Simulation summary

ZnBeSi2N4 (Pc, No. 7)
functional: r²SCAN+rVV10
conventional cell volume: 148.0 Å³
number of formula units Z: 2